{"formula": "NaCuC₂", "sg": "P4/mmm, #123", "xc": "vdW-DF3-opt2", "unit cell volume [Å³]": 67.60, "number of formula units Z": 1}
{"formula": "AgCuAl₂S₄", "sg": "I4̄, #82", "xc": "PBE", "unit cell volume [Å³]": 322.3, "number of formula units Z": 2}
{"formula": "ordered Al₀.₅In₀.₅N", "sg": "C2/m, #12", "xc": "PET-OMAD-S (machine-learned potential)", "unit cell volume [Å³]": 254.9, "number of atoms in the cell": 24}
{"formula": "K₃IO", "sg": "Pm3̄m, #221", "xc": "PET-MAD-S 1.6 (machine-learned potential)", "unit cell volume (5 atoms) [Å³]": 148.0}
{"formula": "MgCdS₂", "sg": "P4̄m2, #115", "xc": "PBEsol+D3(BJ)", "unit cell volume [Å³]": 93.47, "number of formula units Z": 1, "volume per atom [Å³]": 23.37}
{"formula": "GaB₅As₆", "sg": "Pmm2, #25", "xc": "PBEsol", "unit cell volume [Å³]": 179.0, "number of atoms in the cell": 12, "volume per atom [Å³]": 14.92}
{"formula": "GaAl2BAs4", "sg": "Pmm2", "xc": "r2SCAN", "unit cell volume (8 atoms) [Å³]": 164.0, "volume per atom [Å³]": 20.50}
{"formula": "Mg₃Se₂S", "sg": "Cm, #8", "xc": "SCAN+rVV10", "unit cell volume (Z = 2) [Å³]": 295.8}
{"formula": "Y₄In₅S₁₃", "sg": "Pbam, #55", "xc": "r2SCAN", "unit cell volume (Z = 2) [Å³]": 980.3}
{"formula": "Sc₃InAl₃N₇", "sg": "I4mm, #107", "xc": "PBEsol", "unit cell volume (28 atoms) [Å³]": 289.4}
{"formula": "Cs₂NiMnCl₆", "sg": "P3̄m1, #164", "xc": "r2SCAN+U+rVV10", "unit cell volume [Å³]": 268.3, "number of atoms in the cell": 10}
{"formula": "ScInSe₂", "sg": "R3̄m, #166", "xc": "r2SCAN+rVV10", "unit cell volume (hexagonal axes) [Å³]": 300.1, "number of atoms in the cell": 12, "volume per atom [Å³]": 25.01}
{"formula": "MgH₂CdO₂Cl₂", "sg": "P3m1, #156", "xc": "r2SCAN+D4", "unit cell volume [Å³]": 110.6, "number of formula units Z": 1}
{"formula": "Cs₂PbNb₆Cl₁₈", "sg": "R3̄, #148", "xc": "r2SCAN+rVV10", "unit cell volume (hexagonal axes) [Å³]": 2024, "number of atoms in the cell": 81}
{"formula": "bcc K", "xc": "AM05", "unit cell volume [Å³]": 127.5, "number of atoms in the cell": 2}
{"formula": "marcasite-type RuTe2", "sg": "Pnnm", "xc": "LDA", "unit cell volume [Å³]": 134.4, "number of atoms in the cell": 6, "volume per atom [Å³]": 22.40}
{"formula": "FeNiAu₂", "sg": "P4mm, #99", "xc": "r2SCAN", "unit cell volume [Å³]": 58.28, "number of formula units Z": 1}
{"formula": "Hf3SnO8", "sg": "C2/m", "xc": "LDA", "unit cell volume [Å³]": 290.1, "number of atoms in the cell": 24}
{"formula": "Al₂Mo₂AgCu₃", "sg": "P4mm, #99", "xc": "PBEsol", "unit cell volume (8 atoms) [Å³]": 110.2, "volume per atom [Å³]": 13.77}
{"formula": "AgCu2AsSe4", "sg": "Fmm2", "xc": "HSE06", "unit cell volume (Z = 4) [Å³]": 737.1, "volume per atom [Å³]": 23.03}
{"formula": "Ca₆HfSe₈", "sg": "Fm3̄m, #225", "xc": "PET-OMAD-S (machine-learned potential)", "unit cell volume [Å³]": 1578, "number of atoms in the cell": 60}
{"formula": "MgZrPd2", "sg": "P63/mmc", "xc": "r2SCAN", "unit cell volume [Å³]": 142.9, "number of formula units Z": 2}
{"formula": "KNa₂BiF₆", "sg": "Pc, #7", "xc": "r2SCAN+rVV10", "unit cell volume [Å³]": 269.8, "number of formula units Z": 2, "volume per atom [Å³]": 13.49}
{"formula": "Be2HgZnSeTe3", "sg": "Pmm2", "xc": "PET-MAD-S 1.6 (machine-learned potential)", "unit cell volume [Å³]": 204.8, "number of atoms in the cell": 8}
{"formula": "Na₅PS₄Br₂", "sg": "Amm2, #38", "xc": "r2SCAN+rVV10", "unit cell volume [Å³]": 589.9, "number of atoms in the cell": 24}
{"formula": "hexagonal Ce₂O₃", "xc": "B3LYP", "unit cell volume [Å³]": 81.75, "number of atoms in the cell": 5}
{"formula": "Nb₄SSe₇", "sg": "P3m1, #156", "xc": "PBE+D3(BJ)", "unit cell volume [Å³]": 244.1, "number of formula units Z": 1}
{"formula": "KClF₂", "sg": "R3̄m, #166", "xc": "HSE06", "unit cell volume (hexagonal axes, 12 atoms) [Å³]": 282.6, "volume per atom [Å³]": 23.55}
{"formula": "SrAg₂GeSe₄", "sg": "I4̄, #82", "xc": "r2SCAN", "unit cell volume (Z = 2) [Å³]": 466.2}
{"formula": "Ca2MgTe3", "sg": "P-3m1", "xc": "r2SCAN+D4", "unit cell volume [Å³]": 179.7, "number of atoms in the cell": 6, "volume per atom [Å³]": 29.95}
{"formula": "CuAu-ordered GaAs₀.₅P₀.₅", "xc": "PBEsol", "unit cell volume (4 atoms) [Å³]": 85.31, "volume per atom [Å³]": 21.33}
{"formula": "Cu₁₃MnGe₃S₁₆", "sg": "P4̄3n, #218", "xc": "r2SCAN", "unit cell volume [Å³]": 1165, "number of formula units Z": 2}